Np3ZrP4 (space group Cmmm)
functional: DFT (r2SCAN)
magnetic moment: 1.4 μB/atom

monoclinic CoCaF<sub>5</sub> (space group C2/m)
functional: hybrid DFT (HSE06)
computed minimum direct energy gap: 4.56 eV

monoclinic In<sub>5</sub>Mn<sub>2</sub>Nb<sub>4</sub> (space group P2/m)
functional: DFT (r2SCAN)
elastic stiffness constant C<sub>46</sub>: 4.4 GPa

ZrAuZn2 (space group Fm-3m)
functional: DFT-PBEsol
bulk modulus B: 136 GPa

tetragonal Sn<sub>4</sub>In<sub>4</sub>Mg (space group I4/mmm)
functional: DFT (r2SCAN)
computed energy band gap: 0.0 eV

tetragonal AlSr<sub>3</sub>O<sub>4</sub>F (space group I4/mcm), (1 1 2) slab, top layer a half-occupied layer of Sr<sub>4</sub>O<sub>2</sub>, then 2 O, from the bulk band edges
functional: DFT (r2SCAN)
surface ionisation energy: 3.0 eV

Ca2Ir3Si5 (space group C2/c)
functional: DFT (r2SCAN)
reflectivity at 450 nm: 38 %
reflectivity at 550 nm: 42 %
reflectivity at 633 nm: 48 %
reflectivity at 650 nm: 48 %

triclinic CdKSbBr<sub>5</sub>Cl (space group P1)
functional: DFT-PBEsol
remark: doubtful
hole conductivity effective mass (directional harmonic mean): 3.480 m0

Hf5TaFe6 (space group Cmmm)
functional: DFT (r2SCAN)
tantalum electric field gradient (V<sub>zz</sub>): 3.35 ×10²¹ V/m²
Ta quadrupolar asymmetry parameter η<sub>Q</sub>: 0.50
size of the Ta NMR quadrupolar coupling C<sub>Q</sub>: 257 MHz
position of the highest-frequency peak in the tantalum NQR spectrum: 53.6 MHz

Sc2Ru3Al (space group Cmmm), (100) surface, 8.7 Å film
functional: DFT-PBEsol
computed energy band gap: 0.0 eV

orthorhombic ordered Cs<sub>0.75</sub>Na<sub>0.25</sub>Si (space group Cmcm)
functional: r²SCAN + spin-orbit coupling
valence-band spin splitting: 0.00 meV
α (VB spin splitting): 0.00 eV Å
spin-orbit-induced spin splitting in the conduction band: 0.00 meV
conduction-band spin-splitting coefficient α: 0.00 eV Å

Hf3Pd (space group P4/mmm)
functional: DFT (r2SCAN)
absorption cross section per unit volume of a small sphere in water from 400 to 700 nm: 17 μm²/μm³
absorption cross section per unit volume of a small sphere in water from 700 to 1350 nm: 4.4 μm²/μm³